[r²SCAN+rVV10] Sb(0001) on a LiNbO3(11−20) substrate (remark: this method failed a lab check: a work of adhesion's change between two substrates): work of separation (WoS) = 0.32 J m⁻², work of adhesion (capped at twice the metal surface energy) = 0.32 J m⁻²
[r²SCAN+rVV10] Mo2C(111) on a cubic C(100) substrate (remark: this method failed a lab check: work of separation): work of interfacial separation = 4.44 J m⁻²
[r²SCAN+rVV10] Fm-3m Cs2ZrCl6(111) on Fm-3m Rb2TeCl6(111): work of interfacial separation = 0.308 J m⁻², d_min (film–substrate) = 3.59 Å, interface dipole potential = -0.294 eV
[r²SCAN+rVV10] ErMg(110) on a Cu(110) substrate, lattice match 3: work of interfacial separation = 2.87 J m⁻², d_min (film–substrate) = 2.48 Å, CPD = -0.739 eV
[r²SCAN+rVV10] Ba3V2O8(01-12) on an orthorhombic SrZrO3(001) substrate: work of interfacial separation = 1.38 J m⁻², d_min (film–substrate) = 1.76 Å, interface dipole potential = -0.87 eV
[r²SCAN+rVV10] Nb3Te(111) on an Al(111) substrate: work of interfacial separation = 3.20 J m⁻², d_min (film–substrate) = 2.70 Å, CPD = -0.488 eV
[r²SCAN+rVV10] AlNbO4(001) on a Ge2Sb2Te5(0001) substrate: work of interfacial separation = 0.26 J m⁻², d_min (film–substrate) = 3.35 Å, interface dipole potential = 0.25 eV
[r²SCAN+rVV10] NbTe2(20-1) on a TaB2(0001) substrate: work of interfacial separation = 1.91 J m⁻², d_min (film–substrate) = 2.73 Å, CPD = 0.135 eV
[r²SCAN+rVV10] Fm-3m KF(100) on Pm-3m CsPbF3(100): work of interfacial separation = 0.298 J m⁻², d_min (film–substrate) = 2.61 Å, interface dipole potential = -0.105 eV
[r²SCAN+rVV10] P-6m2 WC(11-20) on Pm-3m FeNi3(111): work of interfacial separation = 4.45 J m⁻², d_min (film–substrate) = 1.95 Å, CPD = -0.420 eV
[r²SCAN+rVV10] Rb2S(110) on a CuGaS2(110) substrate: work of interfacial separation = 0.882 J m⁻², d_min (film–substrate) = 2.23 Å, interface dipole potential = -2.77 eV
[r²SCAN+rVV10] ScAlCO(01-12) on a TiNb3O6(11-20) substrate: work of interfacial separation = 1.02 J m⁻², d_min (film–substrate) = 2.02 Å, interface dipole potential = -0.98 eV
[r²SCAN+rVV10] Ru(0001) on a MgF2(100) substrate (remark: this method failed a lab check: a work of adhesion's change between two substrates): work of separation (WoS) = 0.50 J m⁻², work of adhesion (capped at twice the metal surface energy) = 0.50 J m⁻², contact angle (CA) = 148 deg
[r²SCAN+rVV10] NiAl(110) on a PtCoO2(01−12) substrate (remark: this method failed its lab check): work of separation (WoS) = 2.45 J m⁻², work of adhesion (capped at twice the metal surface energy) = 2.45 J m⁻², contact angle (CA) = 77 deg
[r²SCAN+rVV10] Ca3BiN(100) on a GeAsSe(001) substrate: work of interfacial separation = 1.03 J m⁻², d_min (film–substrate) = 1.79 Å, interface dipole potential = -1.99 eV
[r²SCAN+rVV10] I4/mmm Sm2O2Te(103) on P4mm BaTiO3(210): work of interfacial separation = 1.82 J m⁻², d_min (film–substrate) = 1.96 Å, interface dipole potential = 0.36 eV
[r²SCAN+rVV10] KCl(100) on a CaMg2As2(0001) substrate: work of interfacial separation = 0.292 J m⁻², d_min (film–substrate) = 2.71 Å, interface dipole potential = -1.37 eV
[r²SCAN+rVV10] WS2(0001) on a SiC(111)B [F-43m] substrate: work of interfacial separation = 0.628 J m⁻², d_min (film–substrate) = 2.30 Å, interface dipole potential = -0.433 eV
[r²SCAN+rVV10] Y2SiO5(10-1) on a hexagonal CuI(10-10) substrate: work of interfacial separation = 0.49 J m⁻², d_min (film–substrate) = 1.97 Å, interface dipole potential = -0.71 eV
[r²SCAN+rVV10] ThN(110) on a SrNb2O6(101) substrate (remark: this method failed a lab check: work of separation): work of interfacial separation = 2.56 J m⁻²
[r²SCAN+rVV10] BeTe(100) on an Ag2O3(010) substrate: work of interfacial separation = 4.54 J m⁻², d_min (film–substrate) = 1.43 Å, interface dipole potential = 0.187 eV
[r²SCAN+rVV10] cubic ZnS(100) on a Ta3N5(110) substrate: work of interfacial separation = 1.03 J m⁻², d_min (film–substrate) = 1.97 Å, interface dipole potential = 0.590 eV
[r²SCAN+rVV10] BaS3(001) on a PtS(101) substrate: work of interfacial separation = 1.41 J m⁻², d_min (film–substrate) = 2.28 Å, interface dipole potential = -0.215 eV
[r²SCAN+rVV10] NiGe(101) on a RuAl(110) substrate: work of interfacial separation = 3.63 J m⁻², d_min (film–substrate) = 2.36 Å, CPD = -0.04 eV
[r²SCAN+rVV10] AlP(100) on a Sr2Sn(001) substrate: work of interfacial separation = 1.32 J m⁻², d_min (film–substrate) = 2.56 Å, interface dipole potential = 1.83 eV
[r²SCAN+rVV10] Co2Si(100) on a triclinic HfZrO4(001) [baddeleyite (001)] substrate (remark: this method failed a lab check: work of separation): work of interfacial separation = 2.25 J m⁻²
[r²SCAN+rVV10] K(110) on a Sc2Se3(001) substrate (remark: this method failed a lab check: work of separation): work of interfacial separation = 0.79 J m⁻²
[r²SCAN+rVV10] Al(100) on a SrBi2Ta2O9(100) substrate (remark: this method failed a lab check: work of separation): work of interfacial separation = 2.57 J m⁻²
[r²SCAN+rVV10] cubic CdS(100) on a MgO(100) substrate: work of interfacial separation = 0.657 J m⁻², d_min (film–substrate) = 2.32 Å, interface dipole potential = 0.682 eV
[r²SCAN+rVV10] NiSb2(101) on a Cu(111) substrate: work of interfacial separation = 1.90 J m⁻², d_min (film–substrate) = 2.46 Å, CPD = -0.229 eV
[r²SCAN+rVV10] CaF2(111) on a BaPdS2(010) substrate: work of interfacial separation = 0.409 J m⁻², d_min (film–substrate) = 2.54 Å, interface dipole potential = 0.312 eV
[r²SCAN+rVV10] Mo5Si3(100) on a Th(100) substrate: work of interfacial separation = 3.52 J m⁻², d_min (film–substrate) = 2.78 Å, CPD = 0.78 eV